First-principles data

DFT (r2SCAN) predicts that a complex of B at a substitutional site and P at a substitutional site (BSi–PSi) in diamond cubic elemental silicon has a minimum computed energy of the pair at 3.85 Å relative to the pair at its shortest separation (total charge 0) of -0.03 eV, a minimum computed energy of the pair at 4.52 Å relative to the pair at its shortest separation (total charge 0) of 0.00 eV and a minimum computed energy of the pair at 5.45 Å relative to the pair at its shortest separation (total charge 0) of 0.05 eV. DFT (r2SCAN) predicts that a complex of an Al atom occupying a Si lattice site and an O atom occupying a C lattice site (AlSi–OC) in 3C-carborundum has a minimum computed energy of the pair at 3.61 Å relative to the pair at its shortest separation (total charge +1) of 1.03 eV. DFT (r2SCAN) gives a complex of a F atom occupying an O lattice site and a N atom occupying an O lattice site (FO–NO) in anatase titanium(IV) oxide a minimum computed energy of the pair at 3.73 Å relative to the pair at its shortest separation (total charge 0) of 0.07 eV, a minimum computed energy of the pair at 3.78 Å relative to the pair at its shortest separation (total charge 0) of -0.06 eV, a minimum computed energy of the pair at 3.97 Å relative to the pair at its shortest separation (total charge 0) of -0.08 eV and a minimum computed energy of the pair at 4.51 Å relative to the pair at its shortest separation (total charge 0) of 0.09 eV. DFT (r2SCAN) predicts that a complex of a Ta atom occupying a Mo lattice site and a missing S atom (TaMo–VS) in 2H-moly disulfide (#194) has a minimum computed energy of the pair at 3.98 Å relative to the pair at its shortest separation (total charge -1) of -0.01 eV, a minimum computed energy of the pair at 4.61 Å relative to the pair at its shortest separation (total charge -1) of 0.03 eV and a minimum computed energy of the pair at 5.08 Å relative to the pair at its shortest separation (total charge -1) of 0.03 eV. DFT (r2SCAN) gives Ge on Ga's site next to Ge on Ga's site in wurtzite GaN (P63mc) a minimum computed energy of the pair at 4.5 Å relative to the pair at its shortest separation (total charge +2) of -0.20 eV. DFT (r2SCAN) predicts that a complex of an Al atom occupying a Sc lattice site and a missing O atom (AlSc–VO) in C-type scandium sesquioxide has a minimum computed energy of the pair at 4.65 Å relative to the pair at its shortest separation (total charge +2) of 0.89 eV and a minimum computed energy of the pair at 4.8 Å relative to the pair at its shortest separation (total charge +2) of 0.41 eV. DFT (r2SCAN) gives a complex of a F atom occupying an O lattice site and a F atom occupying an O lattice site (FO–FO) in rhombohedral lanthanum aluminium oxide a minimum computed energy of the pair at 5.37 Å relative to the pair at its shortest separation (total charge +2) of -0.10 eV.